We ran r2SCAN on Rb2CdSnCl6 (R-3) and found that its ΔHf is -1.67 eV per atom.
When a thin film exposing the (010) face of strontium tungsten oxide (about 12 Å thick (on the ordered crystal's own axes), with S for the outermost O) is calculated with HISS, the valence band maximum below the vacuum level is 7.34 eV.